When SrCd3Cl8 (R-3m) is calculated with r2SCAN+rVV10, the average Bader volume per Sr atom is 18.2 Å³, the average Bader volume per Cd atom is 16.2 Å³ and the average Bader volume per Cl atom is 30.6 Å³.
We ran r²SCAN on Cs3Cr2H9 (P6_3/mmc) and found that its average Bader volume per Cs atom is 39.8 Å³, its average Bader volume per Cr atom is 11.4 Å³ and its average Bader volume per H atom is 12.6 Å³.
We ran r²SCAN on Na4Y3BiO8 (R-3m) and found that its average Bader volume per Na atom is 8.5 Å³, its average Bader volume per Y atom is 12.5 Å³, its average Bader volume per Bi atom is 18.1 Å³ and its average Bader volume per O atom is 16.9 Å³.
We ran r²SCAN on Sr3MoO6 (R-3) and found that its average Bader volume per Sr atom is 17.5 Å³, its average Bader volume per Mo atom is 8.6 Å³ and its average Bader volume per O atom is 16.4 Å³.
When CsKLi4Sb2 (Pmm2) is calculated with r2SCAN+rVV10, the average Bader volume per Cs atom is 43.6 Å³, the average Bader volume per K atom is 27.8 Å³, the average Bader volume per Li atom is 4.4 Å³ and the average Bader volume per Sb atom is 73.7 Å³.
When SrLa2Te3 (P-3m1) is calculated with r2SCAN+rVV10, the average Bader volume per Sr atom is 20.3 Å³, the average Bader volume per La atom is 25.0 Å³ and the average Bader volume per Te atom is 46.0 Å³.
When Rb4Sb2S5 (Cm) is calculated with r2SCAN+rVV10, the average Bader volume per Rb atom is 28.4 Å³, the average Bader volume per Sb atom is 32.2 Å³ and the average Bader volume per S atom is 37.0 Å³.
When BaIr6In12 (R-3m) is calculated with r²SCAN, the average Bader volume per Ba atom is 30.6 Å³, the average Bader volume per Ir atom is 24.9 Å³ and the average Bader volume per In atom is 19.8 Å³.
We ran r2SCAN+rVV10 on C8H6N2 (P2_12_12_1) and found that its average Bader volume per C atom is 10.0 Å³, its average Bader volume per H atom is 6.2 Å³ and its average Bader volume per N atom is 16.7 Å³.
When ScZr2Au3 (Cmmm) is calculated with r²SCAN, the average Bader volume per Sc atom is 10.9 Å³, the average Bader volume per Zr atom is 15.1 Å³ and the average Bader volume per Au atom is 26.0 Å³.
When Zr2Ni2Sn (Cmmm) is calculated with r²SCAN, the average Bader volume per Zr atom is 14.8 Å³, the average Bader volume per Ni atom is 15.8 Å³ and the average Bader volume per Sn atom is 26.5 Å³.
When PrBi2O4I (P4/mmm) is calculated with r²SCAN, the average Bader volume per Pr atom is 16.5 Å³, the average Bader volume per Bi atom is 20.9 Å³, the average Bader volume per O atom is 14.1 Å³ and the average Bader volume per I atom is 41.2 Å³.
When V2CoNi (P4/mmm) is calculated with r²SCAN, the average Bader volume per V atom is 10.0 Å³, the average Bader volume per Co atom is 13.1 Å³ and the average Bader volume per Ni atom is 13.2 Å³.
When KTa2Cl11 (P-1) is calculated with r2SCAN+rVV10, the average Bader volume per K atom is 20.9 Å³, the average Bader volume per Ta atom is 10.9 Å³ and the average Bader volume per Cl atom is 30.0 Å³.
When K5AuBr4 (C2/m) is calculated with r2SCAN+rVV10, the average Bader volume per K atom is 21.9 Å³, the average Bader volume per Au atom is 51.0 Å³ and the average Bader volume per Br atom is 47.7 Å³.
When Sc5Co4In (P4/mmm) is calculated with r²SCAN, the average Bader volume per Sc atom is 11.3 Å³, the average Bader volume per Co atom is 21.2 Å³ and the average Bader volume per In atom is 28.8 Å³.
When Y3Ni2Si4 (C2/m) is calculated with r²SCAN, the average Bader volume per Y atom is 15.1 Å³, the average Bader volume per Ni atom is 15.4 Å³ and the average Bader volume per Si atom is 20.9 Å³.
We ran r2SCAN+rVV10 on In4IBrCl2 (P2/m) and found that its average Bader volume per In atom is 28.6 Å³, its average Bader volume per I atom is 40.3 Å³, its average Bader volume per Br atom is 33.4 Å³ and its average Bader volume per Cl atom is 30.3 Å³.
We ran r²SCAN on Mn3Pt (P-4m2) and found that its average Bader volume per Mn atom is 12.1 Å³ and its average Bader volume per Pt atom is 22.0 Å³.
We ran r2SCAN+rVV10 on BaAu4SnSb2 (P4/mmm) and found that its average Bader volume per Ba atom is 27.1 Å³, its average Bader volume per Au atom is 25.3 Å³, its average Bader volume per Sn atom is 18.8 Å³ and its average Bader volume per Sb atom is 26.4 Å³.
We ran r²SCAN on SrPdSn2Si (I4mm) and found that its average Bader volume per Sr atom is 19.6 Å³, its average Bader volume per Pd atom is 24.3 Å³, its average Bader volume per Sn atom is 25.2 Å³ and its average Bader volume per Si atom is 23.1 Å³.
When K3Er2YS6 (C2/m) is calculated with r2SCAN+rVV10, the average Bader volume per K atom is 20.5 Å³, the average Bader volume per Er atom is 14.9 Å³, the average Bader volume per Y atom is 14.4 Å³ and the average Bader volume per S atom is 32.5 Å³.
We ran r2SCAN+rVV10 on C3H7FeN2O2S (P-1) and found that its average Bader volume per Fe atom is 11.3 Å³, its average Bader volume per C atom is 8.9 Å³, its average Bader volume per O atom is 17.2 Å³, its average Bader volume per N atom is 12.6 Å³, its average Bader volume per H atom is 6.7 Å³ and its average Bader volume per S atom is 23.5 Å³.
We ran r²SCAN on ZrReSi2 (Pbam) and found that its average Bader volume per Zr atom is 13.4 Å³, its average Bader volume per Re atom is 18.6 Å³ and its average Bader volume per Si atom is 15.4 Å³.